Simulation summary

Within r2SCAN + spin-orbit coupling, trigonal lithium potassium sulphate is found to have a valence-band spin splitting Δv of 0.00 meV and a conduction-band spin splitting Δc of 0.00 meV.
monoclinic Ba2Ga(OH)7 in C2/c, no. 15 was studied in r2SCAN + spin-orbit coupling, where its valence-band spin splitting Δv equals 0.00 meV, its VB spin-splitting coefficient α equals 0.00 eV Å, its conduction-band spin splitting Δc equals 0.00 meV and its spin-splitting parameter α of the conduction band equals 0.00 eV Å.
orthorhombic Li4I2BrCl in Pmn2_1, no. 31 was studied in r2SCAN + spin-orbit coupling, where its valence-band spin splitting Δv equals 0.00 meV and its conduction-band spin splitting Δc equals 0.00 meV.
triclinic MgNb4O10 in P1, no. 1 was studied in r2SCAN + spin-orbit coupling, where its valence-band spin splitting Δv equals 9 meV and its conduction-band spin splitting Δc equals 9 meV.
Within r2SCAN + spin-orbit coupling, orthorhombic AgPtGaO4 in Imma, no. 74 is found to have a valence-band spin splitting Δv of 0.00 meV, a VB spin-splitting coefficient α of 0.00 eV Å, a conduction-band spin splitting Δc of 0.00 meV and a spin-splitting parameter α of the conduction band of 0.00 eV Å.
Within r2SCAN + spin-orbit coupling, monoclinic Ta2W2O11 in C2, no. 5 is found to have a valence-band spin splitting Δv of 10 meV, a conduction-band spin splitting Δc of 77 meV and a spin-splitting parameter α of the conduction band of 0.49 eV Å.
Within r2SCAN + spin-orbit coupling, monoclinic C11H7N5 in Cc, no. 9 is found to have a valence-band spin splitting Δv of 0.00 meV and a conduction-band spin splitting Δc of 0.00 meV.
rhombohedral LiMg2NpO6 in R3, no. 146 was studied in r2SCAN + spin-orbit coupling, where its valence-band spin splitting Δv equals 70 meV and its conduction-band spin splitting Δc equals 34 meV.